First-principles data

- ZrNi5As (P4/mmm), on the lattice of ZrPd5As: HSE06 electronic DOS in a window of about ±0.2 eV centered on the Fermi energy 0.450 states/eV per atom
- RbCrSe2 (I-4m2): PBEsol electronic DOS in a window of about ±0.2 eV centered on the Fermi energy 0.489 states/eV per atom, mean Fermi speed 2.951 10⁵ m/s, spin polarization ratio near the Fermi energy 99.98 %, Voigt–Reuss–Hill shear modulus 14.65 GPa, isotropic Young's modulus in the Voigt–Reuss–Hill (VRH) scheme 38.00 GPa, elastic stiffness coefficient c11 52.32 GPa
- CoSi (cobalt monosilicide) (Pnma): HSE06 electronic DOS in a window of about ±0.2 eV centered on the Fermi energy 0.155 states/eV per atom
- Hf5Pd3 (P4/mmm), on the lattice of Hf5Ni3: vdW-DF-cx electronic DOS in a window of about ±0.2 eV centered on the Fermi energy 0.713 states/eV per atom